DFT results

| Formula | Symmetry | Functional | Result |
|---|---|---|---|
| cobalt(II) iodate (Co(IO₃)₂) | P2₁ | r²SCAN | me* (DOS) 3.4 m_0; effective density of states in the conduction band at 300 K 1.5e+20 per cm³; energy separation to the next conduction band of the same spin 0.05 eV; energy of the opposite-spin conduction band minimum above the CBM 0.48 eV; effective hole mass 15 m_0; density of states effective mass of holes 9.1 m_0 |
| NaYP4O12 | P21/c | r²SCAN | me* (DOS) 0.57 m_0; effective density of states in the conduction band at 300 K 1.1e+19 per cm³; energy distance from the lowest conduction band to the next 0.39 eV; effective hole mass 8.0 m_0; density of states effective mass of holes 9.7 m_0; 300 K effective density of valence-band states NV 7.6e+20 per cm³ |